r2SCAN with hybrid band edges gives a-In$_{0.8}$Nb$_{0.2}$O$_{1.7}$ on a 4H-SiC substrate (remark: a learned potential made the glass; this method failed a lab check: barrier for electrons) a ΔE$_{c}$ (insulator relative to the semiconductor) of -1.863 eV.